As2 Cu1 Ga3 Te2 (P-4m2), valence-band holes / r2SCAN+SOC (remark: The undoped crystal's own electrons and holes change the coefficient by 10 μV/K or more up to 10¹⁹ per cm³ at 600 K and up to 10¹⁹ at 900 K, and the second set's often at heavier doping and lower temperature too. Those values, of which some even have their sign reversed, hang on the gap, and on giving electrons and holes the same relaxation time. r2SCAN usually makes a gap too narrow. HSE06 gives these bands a gap of 0.80 eV) / maximum PF/τ at 300 K 11 ×10¹⁰ W/(m K² s) / maximum PF/τ at 600 K 33 ×10¹⁰ W/(m K² s) / maximum PF/τ at 900 K 53 ×10¹⁰ W/(m K² s)